{"compound": "Pd3Ge2", "space_group": "P-3m1", "method": "GAM", "volume of the unit cell (Z = 1) [Å³]": 85.00, "volume per atom [Å³]": 17.00}
{"compound": "orthorhombic La3NbO7", "space_group": "Cmcm, orthorhombic", "method": "r²SCAN", "conventional cell volume (44 atoms) [Å³]": 658.7}
{"compound": "tetragonal SrPd2As2", "space_group": "I4/mmm, tetragonal", "method": "r²SCAN", "volume of the conventional unit cell [Å³]": 198.8, "number of formula units Z": 2}
{"compound": "rhombohedral LaYNiMnO6", "space_group": "R3, rhombohedral", "method": "r²SCAN", "volume of the conventional unit cell (hexagonal axes, Z = 3) [Å³]": 336.6}